Q: What does DFT-r2SCAN give for Ga3ZnSc3 (space group #12)?
A: The Sc 3d orbital occupancy per atom is 1.8, the Sc 3d-band center vs. EF (occupied states) is -1.51 eV, the Zn 3d orbital occupancy per atom is 9.9, the Zn 3d-band center vs. EF (occupied states) is -7.66 eV, the Ga 4s orbital occupancy per atom is 1.2 and the Ga 4s-band center vs. EF (occupied states) is -6.61 eV.